Simulation summary

According to PBEsol, monoclinic GaO6V2 (#12) has a unit cell volume (Z = 2) of 187.6 Å³. At the r2SCAN level, Mn5GeB2 (I4/mcm) shows a conventional cell volume of 343.0 Å³ and a number of atoms in the cell of 32. According to r2SCAN+rVV10, monoclinic BiIO6Te (#4) has a unit cell volume (18 atoms) of 265.5 Å³. According to TPSS, cubic PtRh (#221) has a conventional cell volume of 29.74 Å³ and a number of atoms in the cell of 2. At the r2SCAN level, K3NaBe2H8 (P-3m1) shows a unit cell volume (14 atoms) of 190.7 Å³. At the vdW-DF-cx level, tetragonal LiN2V (#122) shows a volume of the conventional unit cell of 182.2 Å³, a number of atoms in the cell of 16 and a volume per atom of 11.39 Å³. According to TM, NbAsP (P-1) has a unit cell volume (6 atoms) of 100.9 Å³. At the r2SCAN+rVV10 level, orthorhombic Cl3KSn (#62) shows a conventional cell volume of 550.8 Å³, a number of formula units Z of 4 and a volume per atom of 27.54 Å³. At the r2SCAN level, tetragonal CaGeHg (#129) shows a conventional cell volume of 145.0 Å³ and a number of atoms in the cell of 6. According to r2SCAN+rVV10, monoclinic Cl4GaK2Tl (#10) has a unit cell volume of 240.6 Å³ and a number of atoms in the cell of 8. According to PET-MAD-S 1.6 (machine-learned potential), HfMoN2 (P-6m2) has a unit cell volume of 42.41 Å³, a number of formula units Z of 1 and a volume per atom of 10.60 Å³. At the r2SCAN level, monoclinic AlGaGe6Pt8 (#6) shows a unit cell volume of 259.0 Å³ and a number of atoms in the cell of 16. At the PET-OMAD-S (machine-learned potential) level, zinc-blende BiGa shows a unit cell volume (Z = 4) of 253.1 Å³. According to r2SCAN+rVV10, triclinic C6H16Cl2P2Sn (#2) has a volume of the conventional unit cell of 583.7 Å³ and a number of atoms in the cell of 54. At the r2SCAN level, C15 Ni2Pu shows a volume of the unit cell (Z = 8) of 356.4 Å³ and a volume per atom of 14.85 Å³. At the LAK level, Nb3AlC (Pm-3m) shows a unit cell volume (5 atoms) of 82.27 Å³ and a volume per atom of 16.45 Å³. At the r2SCAN level, rhombohedral Ni2ScTb2 (#148) shows a cell volume V (hexagonal axes, Z = 9) of 937.8 Å³. According to r2SCAN, Fe2Pd9Zn (P4/mmm) has a conventional cell volume (12 atoms) of 173.0 Å³. According to SevenNet-l3i5 (machine-learned potential), cubic CHf3Si (#221) has a unit-cell volume of 84.59 Å³, a number of formula units Z of 1 and a volume per atom of 16.92 Å³. According to PBEsol, cubic O2Sn (#227) has a unit-cell volume of 716.9 Å³ and a number of formula units Z of 16. According to HISS, Pb4CdS3Se2 (I4mm) has a conventional cell volume of 528.8 Å³ and a number of formula units Z of 2. At the r2SCAN+U level, rhombohedral KO12Pu3Rb2 (#166) shows a unit cell volume (hexagonal axes, Z = 3) of 945.0 Å³ and a volume per atom of 17.50 Å³. According to PET-MAD-S 1.6 (machine-learned potential), rhombohedral Ca2FSb (#166) has a unit-cell volume (hexagonal axes, Z = 3) of 298.3 Å³. According to r2SCAN, tetragonal AlCrN16Zr12 (#123) has a cell volume of 365.7 Å³, a number of atoms in the cell of 30 and a volume per atom of 12.19 Å³. According to r2SCANh, cubic Ga15InN16 (#229) has a cell volume of 608.0 Å³ and a number of atoms in the cell of 64. According to PET-OMat-S+D3(BJ) (machine-learned potential), orthorhombic SSe3Zn4 (#25) has a conventional cell volume of 174.6 Å³ and a number of atoms in the cell of 8. At the BEEF-vdW level, α-GeTe (R3m) shows a conventional cell volume (hexagonal axes, Z = 3) of 180.8 Å³. According to r2SCAN, cubic InPd3 (#221) has a volume of the conventional unit cell of 64.04 Å³ and a number of formula units Z of 1. At the r2SCAN level, orthorhombic B4MgSi (#65) shows a conventional cell volume (48 atoms) of 427.9 Å³ and a volume per atom of 8.915 Å³. According to r2SCAN, tetragonal Mg2N4SiZn2 (#121) has a volume of the unit cell of 203.2 Å³ and a number of atoms in the cell of 18. According to PBEsol, NbAl (P-6m2) has a cell volume (Z = 1) of 33.78 Å³. At the HSE06 level, tetragonal AgCdCuSiTe4 (#82) shows a volume of the unit cell of 478.2 Å³ and a number of formula units Z of 2.